Simulation summary

G0W0 from r2SCAN, before the exciton gives AlS (R3m) a one-shot GW bandgap before subtracting the exciton binding energy of 2.80 eV.